{"formula": "vacancy-ordered double perovskite HfCs₂I₆", "case": "electrons", "xc": "r2SCAN+SOC", "highest power factor over relaxation time (300 K) [×10¹⁰ W/(m K² s)]": 19, "highest power factor over relaxation time (600 K) [×10¹⁰ W/(m K² s)]": 24, "highest power factor over relaxation time (900 K) [×10¹⁰ W/(m K² s)]": 23}
{"formula": "YCrO4F", "sg": "C2/m", "case": "electrons", "xc": "HSE06+SOC", "highest power factor over relaxation time (300 K) [×10¹⁰ W/(m K² s)]": 5.4, "highest power factor over relaxation time (600 K) [×10¹⁰ W/(m K² s)]": 12, "highest power factor over relaxation time (900 K) [×10¹⁰ W/(m K² s)]": 16}
{"formula": "RbAlN₄H₈", "sg": "P4/n", "case": "electrons", "xc": "HSE06+SOC", "highest power factor over relaxation time (300 K) [×10¹⁰ W/(m K² s)]": 2.7, "highest power factor over relaxation time (600 K) [×10¹⁰ W/(m K² s)]": 7.6, "highest power factor over relaxation time (900 K) [×10¹⁰ W/(m K² s)]": 14}
{"formula": "In₂CuAgTe₂Se₂", "sg": "C2", "case": "holes", "xc": "r2SCAN+SOC", "remark": "The undoped crystal's own electrons and holes change the coefficient by 10 μV/K or more up to 10¹⁸ per cm³ at 300 K, up to 10¹⁹ at 600 K and up to 10²⁰ at 900 K, and the second set's often at heavier doping and lower temperature too. Those values, of which some even have their sign reversed, hang on the gap, and on giving electrons and holes the same relaxation time. r2SCAN usually makes a gap too narrow. HSE06 gives these bands a gap of 0.65 eV", "highest power factor over relaxation time (with a coefficient of at least 100 microvolt per K, 300 K) [×10¹⁰ W/(m K² s)]": 5.5, "highest power factor over relaxation time (with a coefficient of at least 100 microvolt per K, 600 K) [×10¹⁰ W/(m K² s)]": 22}